Simulation summary

Calculations on B<sub>4</sub>IrY (Pbam, No. 55) with r2SCAN yield a states at the Fermi level of 0.18 per eV per atom.

With r2SCAN, we obtain for Fe2CoGaN (P4/mmm) a states at the Fermi level of 0.56 per eV per atom.

With r2SCAN, we obtain for Mg6Ag5In (Immm) a states at the Fermi level of 0.25 per eV per atom.

With r2SCAN, we obtain for CFe<sub>2</sub>GeY (Cmcm, No. 63) a states at the Fermi level of 0.26 per eV per atom.

Calculations on La3Mg7Pt4 (C2/m) with r2SCAN yield a states at the Fermi level of 0.62 per eV per atom.

With r2SCAN, we obtain for InLaRu (C2/m, No. 12) a states at the Fermi level of 0.54 per eV per atom.

Calculations on Mn2Pd9Ag (P4/mmm) with r2SCAN yield a states at the Fermi level of 0.84 per eV per atom.

With r2SCAN, we obtain for AgLa<sub>3</sub>Rh (Pnma, No. 62) a states at the Fermi level of 0.90 per eV per atom.